DFT results

Calculations on monoclinic Sr₂Pd₆InSi [C2/m] with r2SCAN yield a strontium electric field gradient (Vzz) of 1.57 ×10²¹ V/m², a quadrupole asymmetry parameter for strontium of 0.14, a Sr NQCC (absolute value) of 11.6 MHz, a highest Sr NQR frequency of 1.93 MHz, an indium electric field gradient (Vzz) of -25.8 ×10²¹ V/m² and a quadrupole asymmetry parameter for indium of 0.16. Calculations on NiPd4 [R-3m] with r2SCAN yield a nickel electric field gradient (Vzz) of -1.02 ×10²¹ V/m², a quadrupole asymmetry parameter for nickel of 0.00, a Ni NQCC (absolute value) of 3.98 MHz and a highest Ni NQR frequency of 1.99 MHz. With r2SCAN+U, we obtain for monoclinic BaWF₅ [C2/c] a barium electric field gradient (Vzz) of -5.67 ×10²¹ V/m², a quadrupole asymmetry parameter for barium of 0.60, a Ba NQCC (absolute value) of 32.3 MHz, a highest Ba NQR frequency of 17.1 MHz, a tungsten electric field gradient (Vzz) of 24.3 ×10²¹ V/m² and a quadrupole asymmetry parameter for tungsten of 0.89. With r2SCAN, we obtain for tetragonal ZnGaAlS₄ [I4̄] a zinc electric field gradient (Vzz) of 1.20 ×10²¹ V/m², a quadrupole asymmetry parameter for zinc of 0.00, a Zn NQCC (absolute value) of 3.54 MHz, a highest Zn NQR frequency of 1.06 MHz, a gallium electric field gradient (Vzz) of -0.64 ×10²¹ V/m² and a quadrupole asymmetry parameter for gallium of 0.00. With r2SCAN+rVV10, we obtain for tetragonal BaLaGa [P4/nmm] a gallium electric field gradient (Vzz) of -3.55 ×10²¹ V/m², a Ga NQCC (absolute value) of 14.7 MHz and a highest Ga NQR frequency of 7.33 MHz. Calculations on orthorhombic CuGa₅ [Cmmm] with r2SCAN yield a copper electric field gradient (Vzz) of 1.28 ×10²¹ V/m², a quadrupole asymmetry parameter for copper of 0.76, a Cu NQCC (absolute value) of 6.83 MHz and a highest Cu NQR frequency of 3.73 MHz. Calculations on orthorhombic YRuAl₄ [Pmma] with r2SCAN yield an yttrium electric field gradient (Vzz) of 5.94 ×10²¹ V/m², a quadrupole asymmetry parameter for yttrium of 0.83, a ruthenium electric field gradient (Vzz) of -2.45 ×10²¹ V/m², a quadrupole asymmetry parameter for ruthenium of 0.15, a Ru NQCC (absolute value) of 27.2 MHz and a highest Ru NQR frequency of 8.14 MHz. With r2SCAN+rVV10, we obtain for monoclinic C₁₆H₁₈Au₂Cl₂S₂ [P2₁/c] a sulfur electric field gradient (Vzz) of -17.4 ×10²¹ V/m², a quadrupole asymmetry parameter for sulfur of 0.56, a S NQCC (absolute value) of 29.1 MHz, a highest S NQR frequency of 15.3 MHz, a chlorine electric field gradient (Vzz) of 17.8 ×10²¹ V/m² and a quadrupole asymmetry parameter for chlorine of 0.05. With r2SCAN, we obtain for tetragonal Pd₂AuAl₂ [P4/mbm] a palladium electric field gradient (Vzz) of 2.23 ×10²¹ V/m², a quadrupole asymmetry parameter for palladium of 0.42, a Pd NQCC (absolute value) of 35.6 MHz, a highest Pd NQR frequency of 10.4 MHz, an aluminum electric field gradient (Vzz) of 2.46 ×10²¹ V/m² and a quadrupole asymmetry parameter for aluminum of 0.83. With r2SCAN, we obtain for hexagonal Hf₆MnAl₂ [P6̄2m] a manganese electric field gradient (Vzz) of 8.10 ×10²¹ V/m², a quadrupole asymmetry parameter for manganese of 0.03, a Mn NQCC (absolute value) of 64.6 MHz, a highest Mn NQR frequency of 19.4 MHz, an aluminum electric field gradient (Vzz) of 3.17 ×10²¹ V/m² and a quadrupole asymmetry parameter for aluminum of 0.02. Calculations on Ag2HgGeF8 [P2/m] with r2SCAN yield a silver electric field gradient (Vzz) of 1.14 ×10²¹ V/m², a quadrupole asymmetry parameter for silver of 0.64, a germanium electric field gradient (Vzz) of -1.44 ×10²¹ V/m², a quadrupole asymmetry parameter for germanium of 0.88, a Ge NQCC (absolute value) of 6.84 MHz and a highest Ge NQR frequency of 1.06 MHz. With r2SCAN, we obtain for orthorhombic Sr₃ZnIn₂ [Cmmm] a zinc electric field gradient (Vzz) of -1.36 ×10²¹ V/m², a quadrupole asymmetry parameter for zinc of 0.53, a Zn NQCC (absolute value) of 4.02 MHz, a highest Zn NQR frequency of 1.15 MHz, an indium electric field gradient (Vzz) of 1.03 ×10²¹ V/m² and a quadrupole asymmetry parameter for indium of 0.46. Calculations on orthorhombic LaMg₅Sn₂ [Immm] with r2SCAN yield a lanthanum electric field gradient (Vzz) of 9.71 ×10²¹ V/m², a quadrupole asymmetry parameter for lanthanum of 0.01, a La NQCC (absolute value) of 48.4 MHz, a highest La NQR frequency of 10.4 MHz, a tin electric field gradient (Vzz) of 6.38 ×10²¹ V/m² and a quadrupole asymmetry parameter for tin of 0.46. With r2SCAN+rVV10, we obtain for monoclinic C₂H₅N₃OS [P2₁/c] an oxygen electric field gradient (Vzz) of -14.2 ×10²¹ V/m², a quadrupole asymmetry parameter for oxygen of 0.27, an O NQCC (absolute value) of 8.80 MHz, a highest O NQR frequency of 2.60 MHz, a sulfur electric field gradient (Vzz) of 22.3 ×10²¹ V/m² and a quadrupole asymmetry parameter for sulfur of 0.42. With r2SCAN, we obtain for tetragonal Ti₅NbIn₂ [I4/mmm] a niobium electric field gradient (Vzz) of 9.90 ×10²¹ V/m², a quadrupole asymmetry parameter for niobium of 0.00, a Nb NQCC (absolute value) of 76.6 MHz, a highest Nb NQR frequency of 12.8 MHz, an indium electric field gradient (Vzz) of -9.16 ×10²¹ V/m² and a quadrupole asymmetry parameter for indium of 0.00. With r2SCAN, we obtain for Ni3Cu2 [R-3m] a copper electric field gradient (Vzz) of -0.49 ×10²¹ V/m², a quadrupole asymmetry parameter for copper of 0.00, a Cu NQCC (absolute value) of 2.60 MHz and a highest Cu NQR frequency of 1.30 MHz. With r2SCAN, we obtain for Ti4V2Ga3C3 [C2/c] a vanadium electric field gradient (Vzz) of 2.21 ×10²¹ V/m², a quadrupole asymmetry parameter for vanadium of 0.33, a V NQCC (absolute value) of 2.77 MHz and a highest V NQR frequency of 0.588 MHz. With r2SCAN+rVV10, we obtain for orthorhombic Sc₃HfSb₄ [Cmmm] a hafnium electric field gradient (Vzz) of 2.38 ×10²¹ V/m², a quadrupole asymmetry parameter for hafnium of 0.27, a Hf NQCC (absolute value) of 194 MHz and a highest Hf NQR frequency of 41.3 MHz. Calculations on orthorhombic SrO₂ (strontium dioxide) [Pnma] with r2SCAN yield a strontium electric field gradient (Vzz) of -4.18 ×10²¹ V/m², a quadrupole asymmetry parameter for strontium of 0.90, a Sr NQCC (absolute value) of 30.8 MHz and a highest Sr NQR frequency of 4.78 MHz. Calculations on monoclinic Ni₂AlP [P2₁/c] with r2SCAN yield an aluminum electric field gradient (Vzz) of 2.20 ×10²¹ V/m², a quadrupole asymmetry parameter for aluminum of 0.30, an Al NQCC (absolute value) of 7.81 MHz, a highest Al NQR frequency of 2.30 MHz, a phosphorus electric field gradient (Vzz) of -2.68 ×10²¹ V/m² and a quadrupole asymmetry parameter for phosphorus of 0.49. With r2SCAN, we obtain for hP12-tungsten diboride a tungsten electric field gradient (Vzz) of -10.8 ×10²¹ V/m² and a quadrupole asymmetry parameter for tungsten of 0.00. Calculations on tetragonal SrPdGe₂Si [I4mm] with r2SCAN yield a silicon electric field gradient (Vzz) of -3.04 ×10²¹ V/m² and a quadrupole asymmetry parameter for silicon of 0.00. Calculations on monoclinic AgBiGe₂Se₆ [C2/c] with r2SCAN+rVV10 yield a silver electric field gradient (Vzz) of -14.5 ×10²¹ V/m², a quadrupole asymmetry parameter for silver of 0.31, a bismuth electric field gradient (Vzz) of -5.06 ×10²¹ V/m², a quadrupole asymmetry parameter for bismuth of 0.29, a Bi NQCC (absolute value) of 51.7 MHz and a highest Bi NQR frequency of 8.55 MHz. Calculations on rhombohedral Rb₄VF₆ [R3̄c] with r2SCAN+U yield a vanadium electric field gradient (Vzz) of 0.102 ×10²¹ V/m², a quadrupole asymmetry parameter for vanadium of 0.00, a V NQCC (absolute value) of 0.128 MHz, a highest V NQR frequency of 0.027 MHz, a fluorine electric field gradient (Vzz) of 4.14 ×10²¹ V/m² and a quadrupole asymmetry parameter for fluorine of 0.16. With r2SCAN, we obtain for monoclinic La₈Ru₃Rh [Cm] a rhodium electric field gradient (Vzz) of 4.22 ×10²¹ V/m² and a quadrupole asymmetry parameter for rhodium of 0.67. With r2SCAN+U, we obtain for monoclinic NaUF₅ [P2₁/c] a sodium electric field gradient (Vzz) of 1.24 ×10²¹ V/m², a quadrupole asymmetry parameter for sodium of 0.40, a Na NQCC (absolute value) of 3.12 MHz and a highest Na NQR frequency of 1.60 MHz. Calculations on TiTaGeC [P63mc] with r2SCAN yield a titanium electric field gradient (Vzz) of 1.24 ×10²¹ V/m², a quadrupole asymmetry parameter for titanium of 0.00, a Ti NQCC (absolute value) of 7.42 MHz, a highest Ti NQR frequency of 1.59 MHz, a tantalum electric field gradient (Vzz) of 2.82 ×10²¹ V/m² and a quadrupole asymmetry parameter for tantalum of 0.00. With r2SCAN, we obtain for tetragonal TiPd₁₂Al₃ [P4/mmm] a titanium electric field gradient (Vzz) of -0.19 ×10²¹ V/m², a quadrupole asymmetry parameter for titanium of 0.00, a Ti NQCC (absolute value) of 1.15 MHz and a highest Ti NQR frequency of 0.246 MHz. With r2SCAN, we obtain for ZnGa2TeO6 [C2/c] a zinc electric field gradient (Vzz) of 5.01 ×10²¹ V/m², a quadrupole asymmetry parameter for zinc of 0.58, a Zn NQCC (absolute value) of 14.8 MHz, a highest Zn NQR frequency of 4.19 MHz, a gallium electric field gradient (Vzz) of 4.40 ×10²¹ V/m² and a quadrupole asymmetry parameter for gallium of 0.92. With r2SCAN, we obtain for orthorhombic Sc₄GaCSb [Cmcm] a gallium electric field gradient (Vzz) of -2.35 ×10²¹ V/m², a quadrupole asymmetry parameter for gallium of 0.07, a Ga NQCC (absolute value) of 9.71 MHz, a highest Ga NQR frequency of 4.86 MHz, a carbon electric field gradient (Vzz) of 0.82 ×10²¹ V/m² and a quadrupole asymmetry parameter for carbon of 0.12. Calculations on Sb2Se [Cmm2] with r2SCAN+rVV10 yield a selenium electric field gradient (Vzz) of 17.7 ×10²¹ V/m² and a quadrupole asymmetry parameter for selenium of 0.24. With r2SCAN+rVV10, we obtain for triclinic C₁₁H₉Cl₂NO₆ [P1̄] a nitrogen electric field gradient (Vzz) of 1.96 ×10²¹ V/m², a quadrupole asymmetry parameter for nitrogen of 0.25, a N NQCC (absolute value) of 0.967 MHz and a highest N NQR frequency of 0.786 MHz.